{"formula": "Cs3Br2F", "sg": "Cmcm", "xc": "r2SCAN+rVV10", "field gradient Vzz (F) [×10²¹ V/m²]": 0.27, "field gradient's asymmetry (F)": 0.20}
{"formula": "ordered MoTe1.5Se0.5", "sg": "Pm", "xc": "r2SCAN+rVV10", "field gradient Vzz (Se) [×10²¹ V/m²]": -9.27, "field gradient's asymmetry (Se)": 0.09}